DFT results

MgLaCuP2 in P3m1, -0.8% biaxial strain in the (11-20) plane; DFT-LDA; volume: 19.3 Å^3/atom